First-principles data

crystal, space group, case, experiment, method, remark, formation energy [eV/atom]
SrHfAu2Ga2, P-6m2, -, -, DFT-r2SCAN, -, -0.7
tetragonal barium strontium cadmium antimonide (BaSrCd2Sb4), P4/nmm, 2/2 SL, -, DFT-r2SCAN, -, -0.7
trigonal SrPbCu2O2S2, P3m1, -, -, DFT-HSE06, doubtful: it includes the strain energy of another functional's geometry, -0.9
orthorhombic BaSr3H4As4, Imm2, -, -, MS-PBEl, -, -0.7
rhombohedral cobalt chromium titanium oxide (CoCr2TiO6), R3, -, -, r2SCAN+U, -, -2.4
monoclinic yttrium zinc gallium oxide (YZnGaO4), P2/m, -, -, DFT-r2SCAN, -, -2.6
tetragonal Rb3Ba2ReO4(AsO4)2, I41/acd, -, -, r2SCAN0, -, -2.1
orthorhombic potassium chromium sulfide (KCrS3), Immm, -, -, r2SCAN+rVV10, -, -0.9
orthorhombic Yb2BiO2(AsO4), Cmc21, -, -, DFT-r2SCAN, -, -2.3
orthorhombic PbSiGe6C2, Imm2, 1/1 SL, -, DFT-PBEsol, -, 0.4
monoclinic Sr2OClF, C2/m, -, -, DFT-r2SCAN, -, -3.3
tetragonal rubidium hafnium bromide (Rb2HfBr6), I4/m, -, -, DFT-r2SCAN, -, -2.0
orthorhombic K-Ag-Pb compound KAgPb2, Cmcm, -, -, DFT-r2SCAN, -, -0.2
rhombohedral Ti4MoC4N, R-3m, -, -, DFT-r2SCAN, -, -1.0
orthorhombic HgCdSBr, Cmmm, -, -, RPBE, -, -0.5
CsCl-type AgF, -, -, AgF (Fm-3m): formation enthalpy = -202.9 kJ/mol (298 K), DFT-r2SCAN, -, -1.1